Within PET-OMat-S (machine-learned potential), SrPdSb2O6 [#146] is found to have a unit cell volume (hexagonal axes) of 470.3 Å³ and a number of atoms in the cell of 30.
Within rev-vdW-DF2, CsKZrF6 [#149] is found to have a unit cell volume (Z = 1) of 210.7 Å³.
MnCu2 [#139] was studied in OFR2, where its unit cell volume equals 73.14 Å³ and its number of atoms in the cell equals 6.
Ac2ZnIn [Fm-3m] was studied in r²SCAN, where its unit cell volume equals 523.0 Å³ and its number of formula units Z equals 4.
Within LAK, Li2RhAl [#216] is found to have a cell volume (Z = 4) of 215.7 Å³ and a volume per atom of 13.48 Å³.
Within r2SCANh, YAgBi22Al8O48 [#1] is found to have a cell volume V (Z = 1) of 1222 Å³ and a volume per atom of 15.27 Å³.
Y4SbP2Bi [#123] was studied in r²SCAN, where its conventional cell volume (8 atoms) equals 215.5 Å³ and its volume per atom equals 26.94 Å³.
Within PBE, MgHfHg6 [P-6m2] is found to have a volume of the conventional unit cell (Z = 1) of 178.4 Å³.
Within r2SCAN+rVV10, MgSiO2(CO3) [#1] is found to have a cell volume (Z = 2) of 195.4 Å³ and a volume per atom of 12.21 Å³.
Co3Pd [Imm2] was studied in PBEsol, where its cell volume (Z = 2) equals 92.49 Å³.
bismuth tellurochloride [#186] was studied in LDA, where its cell volume equals 186.9 Å³ and its number of formula units Z equals 2.
Ti2CuN [P63/mmc] was studied in r²SCAN, where its cell volume (8 atoms) equals 99.12 Å³.
antimony oxybromide [#129] was studied in optB88-vdW, where its volume of the conventional unit cell equals 124.4 Å³ and its number of formula units Z equals 2.
Within vdW-DF-cx, SrMg2Sn2 [I4/mmm] is found to have a volume of the conventional unit cell of 281.7 Å³ and a number of formula units Z of 2.
La2Pd6SnGe [#12] was studied in PET-MAD-S 1.6 (machine-learned potential), where its unit cell volume equals 417.5 Å³, its number of formula units Z equals 2 and its volume per atom equals 20.88 Å³.
Zn2SSe [#115] was studied in PBE, where its unit-cell volume equals 87.38 Å³ and its number of formula units Z equals 1.
BaPdPtGa [#160] was studied in r²SCAN, where its unit cell volume (hexagonal axes, 12 atoms) equals 283.0 Å³.
Within MACE-MPA-0 (machine-learned potential), PtPd8As2 [#12] is found to have a volume of the conventional unit cell of 344.8 Å³ and a number of atoms in the cell of 22.
Within r²SCAN, SrCaRh3Zn [#160] is found to have a unit-cell volume (hexagonal axes) of 330.4 Å³ and a number of atoms in the cell of 18.
Al4N3P [#6] was studied in HSE06, where its volume of the conventional unit cell equals 99.48 Å³ and its number of formula units Z equals 1.
Within PET-OMat-S (machine-learned potential), Ag2PbGeO4 [P-6m2] is found to have a conventional cell volume (8 atoms) of 133.0 Å³.
Within PET-OMat-S (machine-learned potential), Fe3Co3PdNi5 [#25] is found to have a unit-cell volume of 137.2 Å³, a number of atoms in the cell of 12 and a volume per atom of 11.44 Å³.
Within r²SCAN, indium arsenate [#62] is found to have a unit cell volume of 321.1 Å³, a number of formula units Z of 4 and a volume per atom of 13.38 Å³.
ScMnSb [#129] was studied in r²SCAN, where its unit cell volume (Z = 2) equals 121.4 Å³ and its volume per atom equals 20.23 Å³.
Within PBEsol, CsRb3Pt2Sb4 [#38] is found to have a unit cell volume of 704.4 Å³ and a number of atoms in the cell of 20.
AcAgBi2 [#129] was studied in r2SCAN+rVV10, where its unit-cell volume equals 239.8 Å³ and its number of atoms in the cell equals 8.
Within PBEsol, Ge4S2SeTe [#12] is found to have a volume of the conventional unit cell of 338.4 Å³ and a number of formula units Z of 2.
ScMnAl2O6 [Pc] was studied in PBE+U, where its unit cell volume equals 201.6 Å³ and its number of atoms in the cell equals 20.
wurtzite indium bismuthide was studied in PET-OMat-S (machine-learned potential), where its conventional cell volume (4 atoms) equals 161.3 Å³.
ZnMoN2 [#186] was studied in r2SCAN+rVV10, where its volume of the conventional unit cell (Z = 2) equals 83.36 Å³ and its volume per atom equals 10.42 Å³.
Th3Si2 [P4/mbm] was studied in r²SCAN, where its cell volume (10 atoms) equals 257.2 Å³ and its volume per atom equals 25.72 Å³.
Within r²SCAN, Au2MoO4 [Fd-3m] is found to have a unit cell volume (Z = 8) of 832.9 Å³.